Computed values

formula  symmetry  case  theory  remark  result
ordered Mg0.25Zn0.75S  P-43m, cubic  Zn antisite on the S site  r²SCAN with HSE06 band edges  further charges may be stable  E_ZPL (hole capture, initial charge +1) 1.88 eV; reorganization energy for hole capture by the q = +1 defect 0.68 eV; average phonon energy for hole capture in charge state +1 24 meV; Huang–Rhys factor S (lower bound, hole capture, q = +1) 28.3; classical hole capture barrier from the configuration coordinate diagram (initial charge +1) 0.53 eV; vertical emission energy for radiative hole capture by the +1 state 1.20 eV
chromium thiochloride  I41/a, tetragonal  -  r²SCAN+rVV10  -  formation energy from the elements -1.28 eV/atom
Sc4PdPt2Zn  R-3m, rhombohedral  -  r²SCAN  -  3d-projected electron count per Sc site in the occupied bands 1.9; Sc 3d-band center vs. E_F (occupied states) -2.56 eV; 4d-projected electron count per Pd site in the occupied bands 9.3; Pd 4d-band center vs. E_F (occupied states) -3.66 eV; 5d-projected electron count per Pt site in the occupied bands 9.0; Pt 5d-band center vs. E_F (occupied states) -3.89 eV
infinite-layer CaCuO2  -  uniaxially strained by -1% along [100]  r²SCAN  -  softest optical mode frequency at q = 0 (negative if unstable) 137.7 cm^-1
Mg14AlSi  P-6m2, hexagonal  -  r²SCAN  -  reflectivity at 450 nm 87 %; reflectivity at 550 nm 87 %; reflectivity at 633 nm 86 %; reflectivity at 650 nm 86 %
CuMoC2O4NH5  P-1  -  r²SCAN  -  electron m* at 8° relative to the c axis 10 m_0; m_e* at 18° from b 24 m_0
NdCuAl3  I4mm, tetragonal  -  r²SCAN  -  λ 0.21; proportion of the total e-ph coupling strength λ carried by the three lowest-lying branches 34 %; SC transition temperature with 4f magnetism ignored 0.00 K; T_c (anisotropic gap, no 4f moments) 0.00 K; electronic specific heat coefficient γ including electron-phonon enhancement 3.4 mJ/(K² mol of formula units); D(E_F) including both spins 0.24 per eV per atom
AgAl(SeO4)2  P-3, trigonal  -  r²SCAN shifted to the HSE06 gap  -  static refractive index n(0) 1.78; clamped-ion dielectric permittivity ε(∞) 3.15; index of refraction at 589 nm 1.80; optical anisotropy Δn in the long-wavelength limit 0.004; Δn(589 nm) 0.005; Abbe number 51
Y3MgNi  P21/m, monoclinic  -  r²SCAN  -  net magnetic moment μ 0.00 μB/atom
ScIrAs  P-62m, hexagonal  -  r²SCAN  -  Sc-site V_zz -1.29 ×10²¹ V/m²; quadrupole asymmetry parameter for scandium 0.84; abs(C_Q) for Sc 6.85 MHz; highest pure quadrupole resonance frequency of scandium 1.36 MHz
rubidium germanium tribromide  R3m, rhombohedral  -  r²SCAN+rVV10  -  Pugh's ratio B/G 1.54; longitudinal wave speed c_L 2.60 km s⁻¹; transverse speed of sound 1.53 km s⁻¹; average elastic wave velocity v_m 1.70 km s⁻¹; Debye temperature (Θ_D) 157 K; minimal lattice thermal conductivity (k_min) 0.30 W m-1 K-1
Cs2HfW3O12  C2, monoclinic  -  r²SCAN  -  formation energy from the elements -2.65 eV/atom
CaIrZnGa  C2/m, monoclinic  -  r²SCAN  -  unscreened plasma energy of the conduction electrons 3.63 eV; lowest principal unscreened plasma frequency 2.38 eV; energy of the lowest plasmon mode 14.19 eV; plasmonic quality factor −ε_1/ε_2 at 633 nm 0.18; fraction of incident sunlight absorbed by an opaque specimen 44 %; daylight transmittance of a 10 nm film 30 %
La3TaO7  P-1  -  r²SCAN  -  C24 4.6 GPa; C25 -7.4 GPa; C26 10.4 GPa; C34 21.4 GPa; C35 0.9 GPa; C36 1.0 GPa
a-(Ge0.58Si0.42)O2  -  -  r²SCAN+rVV10  a learned potential made the glass  harmonic phonon specific heat at 100 K 0.234 J/(g K); harmonic phonon specific heat at 150 K 0.346 J/(g K); harmonic phonon specific heat at 200 K 0.436 J/(g K); harmonic phonon specific heat at 250 K 0.509 J/(g K); harmonic phonon specific heat at 300 K 0.569 J/(g K); harmonic phonon specific heat at 400 K 0.658 J/(g K)
cubic Y2O3  Ia-3  interstitial O  HSE  shallow levels aren't counted  highest stable charge state 2 e; minimum stable defect charge q -2 e
La2ScS3  P-3m1, trigonal  -  r²SCAN  -  abs(C_Q) for Sc 1.02 MHz; highest pure quadrupole resonance frequency of scandium 0.218 MHz
Ta5Pd2  I4/mmm  -  r²SCAN  -  reflectivity at 450 nm 52 %; reflectivity at 550 nm 52 %; reflectivity at 633 nm 48 %; reflectivity at 650 nm 48 %
TiGeO4  I-4m2, tetragonal  (001) plane strained biaxially by +1%  HSE  -  theoretical E_g^dir 4.243 eV
a-Al2O3  -  Se replacing O  HSE  this method missed its lab check; a learned potential made the glass; often inside a band  site-to-site standard deviation of the vertical transition level (+1 → +2) relative to the valence band maximum 0.21 eV
amorphous SiO2/largely crystalline HfO2 with an oxide layer of Mg (dose 10.9×10¹⁴ cations/cm²)  -  -  r²SCAN with HSE06's opening  a learned potential made the glass; this method failed its lab check  theoretical slab E_g 4.799 eV
Pd5Au4Al4  I4/m  -  r²SCAN  -  D(E_F) with spin-orbit interaction 0.26 per eV per atom
C12H20O4  P21, monoclinic  -  HSE  -  theoretical smallest valence-to-conduction band separation at the same k-point 6.67 eV; theoretical E_g (with SOC) 6.58 eV
Ag6ZnIn3  P21/m, monoclinic  -  r²SCAN  -  DOS at the Fermi level 0.26 per eV per atom